Computed values

Formula, Symmetry, System, measured, Method, Remark, Result
HgZnSSe, P2221, "(110) surface, 16.3 Å film", -, HSE06 hybrid DFT, -, E_vac − E_CBM 4.4 eV
Zr₅Ge₃, P6₃/mcm, -, -, LAK, -, net spin moment 0.0 Bohr magnetons per atom
Mg₃RhGa₂, Immm, -, -, HSE06 hybrid DFT, doubtful: it relaxed to a cell whose proportions differ from the given one's by over 8%, frequency of the lowest Γ-point optical mode (negative values denote imaginary frequencies) 72.76 1/cm
Mo₂SSe₃, Pmc2₁, "ultrathin sheet, 2-layer-thick film", -, HISS, doubtful, E_vac − E_CBM 4.4 eV
AgNiPd₂O₆, C2/m, 300 K, -, r²SCAN+U, -, cubic anharmonicity of the forces at classical thermal amplitudes as a percentage of the harmonic term 15; four-phonon scattering as a percentage of all scattering of heat-carrying phonons 10; tunnelling contribution as a percentage of thermal conductivity 5
gamma-BaAlF₅, -, -, "BaAlF5 (α, orthorhombic, P212121): density 4.53 g/cm³ (powder)", r²SCAN+rVV10, -, calculated density 4.69 g cm⁻³; signed distance to the hull of all other phases (positive above) 10 meV/atom; cohesive energy 5.59 eV atom⁻¹
Ba2WO3F4, Cc, at 300 K, -, r2SCAN meta-GGA, -, median free path of the heat carriers 9.7 nm; median group velocity of heat-carrying phonons 2.1 km/s; median τ of heat-carrying phonons 4.8 ps
InAlSeS₂, Cmc2₁, -, -, "a photovoltaic cell's simulation (drift-diffusion, with HSE06's gap and AMSET on r²SCAN's bands)", -, PCE under the lamp 1.29 %; FF under lamp light 76 %; short-circuit current density Jsc normalized to lamp irradiance 12 mA/W; open-circuit photovoltage under lamp light 1.46 V
melt-quenched amorphous tantalum aluminum silicon oxide (Ta₀.₆₁Al₀.₂₂Si₀.₁₇O₂.₁₉₅), -, -, -, r2SCAN meta-GGA, a learned potential made the glass, static relative permittivity εr 11.740
LiLaGe₂, Pnma, hole transport, -, HSE06+SOC, -, thermopower at 900 K for a doping level of 1e+18 cm⁻³ 0 μV K⁻¹; thermopower at 900 K for a doping level of 1e+19 cm⁻³ 0 μV K⁻¹; thermopower at 900 K for a doping level of 1e+20 cm⁻³ 1 μV K⁻¹; thermopower at 900 K for a doping level of 1e+21 cm⁻³ 2 μV K⁻¹
SrHf₄S₈, R3̄m, -, -, r2SCAN meta-GGA, -, orbital-resolved DOS at EF for Sr 4d (eV⁻¹ per Sr atom) 0.15; orbital-resolved DOS at EF for Hf 5d (eV⁻¹ per Hf atom) 0.75; orbital-resolved DOS at EF for S 3p (eV⁻¹ per S atom) 0.089
Td-WTe₂–ML PbI₂ interface, -, -, -, r²SCAN+rVV10, -, work of adhesion W_adh for rigid separation 0.196 J/m2; equilibrium interlayer distance deq 3.57 Å; work function Φ of the contact 4.59 eV; vacuum-level shift ΔE_vac upon sheet adsorption -0.0289 eV
CsYS₄, P4/nbm, -, -, r²SCAN+rVV10, -, "me* (DOS) 2.3 m₀; 300 K effective density of conduction-band states NC 8.9e+19 per cm³; energy of the next conduction band above the lowest one 0.34 eV; hole effective mass mp* 0.51 m₀; m*_DOS,h 1.3 m₀; NV (300 K) 3.5e+19 per cm³"
MgB₇, Imma, Feᵢ, -, r2SCAN meta-GGA, -, binding energy of a single interstitial Fe atom -2.27 eV; volume occupied by a single inserted Fe atom 8.7 Å3; change in total magnetization of the cell upon insertion of one Fe atom 2 μ_B
Ca₃La₂Pt₂, C2/m, -, -, r2SCAN meta-GGA, -, cell volume per atom 31 Å³ per atom
TeO₃, Pnma, electron carriers, -, r²SCAN+SOC, -, thermopower at 300 K for a doping level of 1e+18 cm⁻³ -435 μV K⁻¹; thermopower at 300 K for a doping level of 1e+19 cm⁻³ -242 μV K⁻¹; thermopower at 300 K for a doping level of 1e+20 cm⁻³ -88 μV K⁻¹; thermopower at 300 K for a doping level of 1e+21 cm⁻³ -23 μV K⁻¹
Ca₂Au₃Al, Cm, -, -, r2SCAN meta-GGA, -, modulus of rigidity 21.3 GPa; Young's modulus 58.2 GPa; Poisson's ratio σ 0.36; calculated density 8.82 g cm⁻³; bulk modulus B 69.2 GPa; AU 0.66
ScZr₂N₂, Immm, -, -, r2SCAN meta-GGA, -, imaginary part of the interband dielectric function at 0.5 eV 30; imaginary part of the interband dielectric function at 0.75 eV 25; imaginary part of the interband dielectric function at 1 eV 19; imaginary part of the interband dielectric function at 1.25 eV 17; imaginary part of the interband dielectric function at 1.5 eV 15; imaginary part of the interband dielectric function at 2 eV 9.7
Sr₂MnWO₆, P2₁/c, -, -, HSE06 hybrid DFT, -, theoretical smallest direct gap 2.92 eV
MgTa₂B₆, P6/mmm, -, -, DFT-LDA, -, cell volume per atom 9 Å³ per atom
Mn7BO12, I41/acd, -, -, r²SCAN+U, -, μ0M 1.65 T; spin polarization P at the Fermi energy 100 %
2H-AgAlO₂, -, -, -, DFT (PBEsol), -, "frequency of the lowest Γ-point optical mode (negative values denote imaginary frequencies) 50.85 1/cm; Tr(κL)/3 at 300 K 41.64 W/m·K; lattice thermal conductivity perpendicular to the c axis at 300 K 45.29 W/m·K; lattice thermal conductivity in the c direction at 300 K 34.35 W/m·K; isotopically pure lattice thermal conductivity κ_pure at 300 K, averaged over x, y and z 42.17 W/m·K"
LaBiMn₂O₆, Pmc2₁, -, -, r²SCAN+U, -, electron effective mass 1.10 m₀
Rb₂H₂Te, C2/c, "biaxially strained by +1.6% in the (100) plane, cell otherwise fixed", -, HSE06 hybrid DFT, -, theoretical Eg^dir 3.836 eV